Compound	Symmetry	Theory	Remark	Result
Ti₁₂Mn₁₂N₅	F4̄3m	r²SCAN	the magnetic order is undecided	largest atom-resolved magnetic moment 2.98 μB; magnetization 0.24 T; absolute spin polarisation at the Fermi level 25 %
GdFe3B2	P6/mmm	r²SCAN	-	largest atom-resolved magnetic moment 7.31 μB; magnetization 0.35 T; absolute spin polarisation at the Fermi level 55 %; energetic preference for ferromagnetism over the lowest-lying alternative ordering -104 meV per magnetic atom